{"compound": "orthorhombic CsAlI4 (caesium tetraiodoaluminate)", "space_group": "Pnma", "method": "r²SCAN+rVV10", "density [g/cm³]": 3.99, "energy above competing phases [meV/atom]": 22, "cohesive energy [eV/atom]": 2.88}
{"compound": "cubic YHfCo4 intermetallic", "space_group": "F-43m", "method": "DFT-r2SCAN", "density [g/cm³]": 9.65}
{"compound": "orthorhombic tungsten iron germanide (W4Fe2Ge)", "space_group": "Cmmm", "method": "DFT-r2SCAN", "density [g/cm³]": 15.45, "energy above competing phases [meV/atom]": 137, "cohesive energy [eV/atom]": 6.33, "states at Fermi level [per eV per atom]": 0.55}
{"compound": "Hf4ZrC5", "space_group": "I4/m", "method": "DFT-r2SCAN", "density [g/cm³]": 11.40, "energy above competing phases [meV/atom]": 3, "cohesive energy [eV/atom]": 7.99, "states at Fermi level [per eV per atom]": 0.12}
{"compound": "cubic lanthanum copper arsenide (La3Cu3As4)", "space_group": "I-43d", "method": "r²SCAN+rVV10", "density [g/cm³]": 7.26, "energy above competing phases [meV/atom]": 95, "cohesive energy [eV/atom]": 4.78}
{"compound": "monoclinic manganese scandium selenide (Mn2Sc2Se5)", "space_group": "P2/c", "method": "r²SCAN+rVV10", "density [g/cm³]": 5.00, "energy above competing phases [meV/atom]": 18, "cohesive energy [eV/atom]": 4.70}
{"compound": "orthorhombic InKSiTe4", "space_group": "I222", "method": "DFT-r2SCAN", "density [g/cm³]": 4.28, "energy above competing phases [meV/atom]": -8, "cohesive energy [eV/atom]": 2.99}
{"compound": "tetragonal magnesium nickel manganese fluoride (MgNiMnF6)", "space_group": "P42nm", "method": "r²SCAN+U", "density [g/cm³]": 3.97, "energy above competing phases [meV/atom]": 7}